Calculated properties

- MgBi<sub>2</sub>HfO<sub>6</sub> (R3), [11-20], [0001] shear strain component = +1.5%: DD-RSH-CAM (remark: doubtful: the k-points may have missed a band edge, or a crossing of bands) calculated E<sub>g</sub> 5.21 eV